Calculations on KGaGeO<sub>4</sub> in I-4 with PBEsol+D3(BJ) yield an elastic constant C33 of 58.66 GPa, an elastic constant C44 of 18.72 GPa, a Poisson's ratio (Hill average) of 0.294, a longitudinal speed of sound in a polycrystal of 4.671 km/s, a transverse speed of sound in a polycrystal of 2.523 km/s and an elastic Debye temperature of 338.3 K.

Measurements on RbF (Fm-3m) find a C44 of 9.65 GPa. With RPBE, we obtain for rock-salt rubidium fluoride in Fm-3m an elastic constant C33 of 34.6 GPa, an elastic constant C44 of 10.4 GPa and an elastic constant C66 of 10.4 GPa.

Calculations on CeRhAs in Pnma with vdW-DF3-opt2 yield an elastic constant C33 of 213 GPa, an elastic constant C44 of 33.5 GPa and an elastic constant C66 of 41.6 GPa.

Calculations on ordered Cd<sub>0.6</sub>Mg<sub>0.4</sub>S<sub>0.6</sub>Te<sub>0.4</sub> in I-4m2 with DFT-PBEsol yield an elastic constant C33 of 56.24 GPa, an elastic constant C44 of 20.20 GPa, a Poisson's ratio (Hill average) of 0.364, a longitudinal speed of sound in a polycrystal of 3.965 km/s, a transverse speed of sound in a polycrystal of 1.833 km/s and an elastic Debye temperature of 203.4 K.

With LAK, we obtain for barium zinc fluoride (BaZnF<sub>4</sub>) in Cmc2<sub>1</sub> an elastic constant C33 of 89.3 GPa, an elastic constant C44 of 23.4 GPa and an elastic constant C66 of 29.4 GPa.

As measured, DyVO4 (I41/amd) has a C66 of 15 GPa (tetragonal I4_1/amd, 298 K, Brillouin scattering). Calculations on zircon dysprosium vanadate with HSE06+D3 yield an elastic constant C33 of 346 GPa, an elastic constant C44 of 51.5 GPa and an elastic constant C66 of 17.4 GPa.

Calculations on PbBi2S4 in Pnma with hybrid DFT (HSE06) (remark: it relaxed far from the starting structure) yield an elastic constant C33 of 76.0 GPa, an elastic constant C44 of 29.0 GPa and an elastic constant C66 of 10.1 GPa.

Calculations on LaHBrI in P-3m1 (same cell size and shape as YHBrI) with r2SCAN+D3(BJ) yield an elastic constant C33 of 56.45 GPa, an elastic constant C44 of 10.18 GPa and a Poisson's ratio (Hill average) of 0.296.

Calculations on CsNa<sub>2</sub>BiF<sub>6</sub> in R3 with DFT-PBEsol yield an elastic constant C33 of 35.48 GPa, an elastic constant C44 of 12.09 GPa, a Poisson's ratio (Hill average) of 0.309, a longitudinal speed of sound in a polycrystal of 3.044 km/s, a transverse speed of sound in a polycrystal of 1.599 km/s and an elastic Debye temperature of 205.4 K.

With hybrid DFT (HSE06), we obtain for ScCrC2 in P4/nmm an elastic constant C33 of 501.2 GPa, an elastic constant C44 of 82.31 GPa, a Poisson's ratio (Hill average) of 0.291, a longitudinal speed of sound in a polycrystal of 8.544 km/s, a transverse speed of sound in a polycrystal of 4.642 km/s and an elastic Debye temperature of 709.9 K.

Calculations on layered lithium cobaltate in R-3m with vdW-DF3-opt2 yield an elastic constant C33 of 225 GPa, an elastic constant C44 of 62.7 GPa and an elastic constant C66 of 127 GPa.

With DFT-PBE, we obtain for bismuth orthosilicate (Bi<sub>4</sub>Si<sub>3</sub>O<sub>12</sub>) in I-43d an elastic constant C33 of 121 GPa, an elastic constant C44 of 47.0 GPa and an elastic constant C66 of 47.0 GPa.

As measured, CdGeAs2 (I-42d) has a C33 of 83.4 GPa (chalcopyrite, single crystal, 290 K, ultrasonic wave velocity), a C44 of 43.2 GPa (single crystal) and a C66 of 40.8 GPa (chalcopyrite, single crystal, 290 K, ultrasonic wave velocity). Calculations on chalcopyrite cadmium germanium arsenide in I-42d with DFT-PBEsol yield an elastic constant C33 of 79.7 GPa, an elastic constant C44 of 39.2 GPa and an elastic constant C66 of 37.9 GPa.

With DFT-PBEsol, we obtain for ordered Hf<sub>0.5</sub>Zr<sub>0.5</sub>RuSb in P-4m2 an elastic constant C33 of 231.9 GPa, an elastic constant C44 of 44.23 GPa, a Poisson's ratio (Hill average) of 0.354, a longitudinal speed of sound in a polycrystal of 4.758 km/s, a transverse speed of sound in a polycrystal of 2.264 km/s and an elastic Debye temperature of 277.4 K.

With DFT-PBEsol, we obtain for Ca4ZnO5 in I4 an elastic constant C33 of 183.3 GPa, an elastic constant C44 of 70.93 GPa, a Poisson's ratio (Hill average) of 0.257, a longitudinal speed of sound in a polycrystal of 7.176 km/s, a transverse speed of sound in a polycrystal of 4.106 km/s and an elastic Debye temperature of 580.3 K.

With rVV10, we obtain for SbGaSSe<sub>2</sub> in R3m an elastic constant C33 of 49.84 GPa, an elastic constant C44 of 8.22 GPa and a Poisson's ratio (Hill average) of 0.317.

With DFT-PBEsol, we obtain for V4AuSiC2 in P-6m2 an elastic constant C33 of 352.9 GPa, an elastic constant C44 of 105.8 GPa, a Poisson's ratio (Hill average) of 0.295, a longitudinal speed of sound in a polycrystal of 6.596 km/s, a transverse speed of sound in a polycrystal of 3.555 km/s and an elastic Debye temperature of 521.9 K.

Calculations on NiSO4·H2O in C2/c with rVV10 yield an elastic constant C33 of 97.3 GPa, an elastic constant C44 of 36.9 GPa and an elastic constant C66 of 21.3 GPa.

Calculations on Nb<sub>3</sub>Ge<sub>2</sub> in P4/mbm with DFT-PBEsol yield an elastic constant C33 of 277.3 GPa, an elastic constant C44 of 125.0 GPa, a Poisson's ratio (Hill average) of 0.284, a longitudinal speed of sound in a polycrystal of 6.109 km/s, a transverse speed of sound in a polycrystal of 3.353 km/s and an elastic Debye temperature of 438.0 K.

Calculations on Ti<sub>3</sub>VAl<sub>2</sub>C<sub>2</sub> in P3m1 with hybrid DFT (HSE06) yield an elastic constant C33 of 315.0 GPa, an elastic constant C44 of 130.9 GPa, a Poisson's ratio (Hill average) of 0.186, a longitudinal speed of sound in a polycrystal of 8.905 km/s, a transverse speed of sound in a polycrystal of 5.529 km/s and an elastic Debye temperature of 770.0 K.

With DFT (r2SCAN), we obtain for Ra2Sr2SiGe in P-4m2 an elastic constant C33 of 53.50 GPa, an elastic constant C44 of 6.79 GPa, a Poisson's ratio (Hill average) of 0.297, a longitudinal speed of sound in a polycrystal of 2.869 km/s, a transverse speed of sound in a polycrystal of 1.541 km/s and an elastic Debye temperature of 146.8 K.

Calculations on ordered TiS<sub>1.5</sub>Te<sub>0.5</sub> in P3m1 with rVV10 yield an elastic constant C33 of 47.25 GPa, an elastic constant C44 of 11.14 GPa and a Poisson's ratio (Hill average) of 0.256.

With DFT-PBEsol, we obtain for MgSc2HfO6 in R3 an elastic constant C33 of 246.9 GPa, an elastic constant C44 of 80.94 GPa, a Poisson's ratio (Hill average) of 0.297, a longitudinal speed of sound in a polycrystal of 7.060 km/s, a transverse speed of sound in a polycrystal of 3.791 km/s and an elastic Debye temperature of 559.0 K.

Calculations on W2MoCo2Si4 in P3m1 with DFT (r2SCAN) yield an elastic constant C33 of 299.7 GPa, an elastic constant C44 of 76.27 GPa, a Poisson's ratio (Hill average) of 0.373, a longitudinal speed of sound in a polycrystal of 5.613 km/s, a transverse speed of sound in a polycrystal of 2.523 km/s and an elastic Debye temperature of 345.3 K.

Measurements on Mg2Pb (Fm-3m) find a C44 of 30.9 GPa. With PBE+D3, we obtain for antifluorite magnesium plumbide an elastic constant C33 of 68.2 GPa, an elastic constant C44 of 29.4 GPa and an elastic constant C66 of 29.4 GPa.

With revPBE, we obtain for hafnium tin carbide MAX phase an elastic constant C33 of 229 GPa, an elastic constant C44 of 90.4 GPa and an elastic constant C66 of 87.6 GPa.

Calculations on Ir<sub>8</sub>Cu in I4/mmm with DFT-PBEsol yield an elastic constant C33 of 569.9 GPa, an elastic constant C44 of 213.0 GPa, a Poisson's ratio (Hill average) of 0.276, a longitudinal speed of sound in a polycrystal of 5.298 km/s, a transverse speed of sound in a polycrystal of 2.949 km/s and an elastic Debye temperature of 406.9 K.

With SCAN, we obtain for AlB2-type tantalum diboride in P6/mmm an elastic constant C33 of 436 GPa, an elastic constant C44 of 210 GPa and an elastic constant C66 of 241 GPa.